Computed values

Compound & Space group & Method & Result \\
\hline
RbCuAlN₂ (rubidium copper aluminum nitride) & P4̄m2 & PBE & unit cell volume (5 atoms) 85.86 Å³ \\
ZnAuPS4 & I-4 & r2SCAN & volume of the unit cell 303.4 Å³; number of atoms in the cell 14 \\
Pt₅InSb (platinum indium antimonide) & P4/mmm & r2SCAN & cell volume V 122.5 Å³; number of atoms in the cell 7 \\
rock-salt calcium selenide & Fm3̄m & PBE+D3 & cell volume V 208.8 Å³; number of formula units Z 4 \\
beta-cristobalite-type germania & I4̄2d & PBEsol & unit cell volume 193.1 Å³; number of formula units Z 4 \\
Ti₂NbN₃ (titanium niobium nitride) & Pmmm & PBEsol & unit cell volume (12 atoms) 116.8 Å³ \\
iridium & P6₃/mmc & r2SCAN & volume of the conventional unit cell 56.91 Å³; number of atoms in the cell 4 \\
SrCa2Se3 & P-3m1 & optB88-vdW & unit cell volume (Z = 1) 166.1 Å³; volume per atom 27.69 Å³ \\
Rb₂O₆BrCl & Cm & SevenNet-l3i5 (machine-learned potential) & unit cell volume (20 atoms) 393.2 Å³ \\
Ba₂SbPO₆ & Fm3̄m & r2SCAN & unit cell volume (40 atoms) 530.1 Å³; volume per atom 13.25 Å³ \\
YV₃₁C₃₁H & C2/m & r2SCAN & unit cell volume 1165 Å³; number of atoms in the cell 128 \\
silica & Cc & Tersoff (force field) & cell volume V (Z = 8) 379.3 Å³ \\